Computed values

crystal  space group  theory  permittivity at 633 nm (ε1)  permittivity at 633 nm (ε2)
ScMg2Ge  P4/mmm  r2SCAN  6.3  17
Y5Ru2Rh  I4/mcm  r2SCAN  0.74  22
Sc4RuCu2Al  R-3m  r2SCAN  3.9  16
La2Au3ZnSi4  P-4m2  r2SCAN  5.4  19
HfZr5Ga3  P63/mcm  r2SCAN  6.2  20
LaRh4Sn6  I-42m  r2SCAN  15  21
CaPt2In5  Immm  r2SCAN  -10  23
ScRuZn  Imma  r2SCAN  -5.2  22
Hf2Ga5  P4/mbm  r2SCAN  -1.8  24
Mg3Ni2Sn  Fd-3m  r2SCAN  -11  21
AgAuP4  Cmmm  r2SCAN  -1.2  11
Y2Pd3ZnSi4  P-4m2  r2SCAN  0.74  12